{"formula": "Co2MgO3", "sg": "Cmc2_1, #36", "xc": "CHGNet 0.3.0 (machine-learned potential)", "volume of the unit cell [Å³]": 294.7, "number of atoms in the cell": 24, "volume per atom [Å³]": 12.28}
{"formula": "YMnS3", "sg": "P63/mmc", "xc": "PBE", "unit-cell volume [Å³]": 221.7, "number of formula units Z": 2}
{"formula": "Ni9LaSi2", "sg": "I4_1/amd, #141", "xc": "r2SCAN", "unit cell volume (Z = 4) [Å³]": 590.4}
{"formula": "La2CuAg", "sg": "P4/mmm", "xc": "r2SCAN", "cell volume V (Z = 1) [Å³]": 103.6, "volume per atom [Å³]": 25.90}
{"formula": "Hg2Cd2MgSe5", "sg": "I-4m2, #119", "xc": "HISS", "volume of the unit cell [Å³]": 562.8, "number of formula units Z": 2}
{"formula": "cubic magnesium metasilicate perovskite", "xc": "r2SCAN", "unit-cell volume [Å³]": 42.45, "number of atoms in the cell": 5}
{"formula": "olivine ZnLu2S4", "xc": "HSE06", "volume of the unit cell (Z = 4) [Å³]": 644.3}
{"formula": "Ga6ZnCa", "sg": "P4/mmm, #123", "xc": "r2SCAN", "unit-cell volume [Å³]": 153.2, "number of atoms in the cell": 8}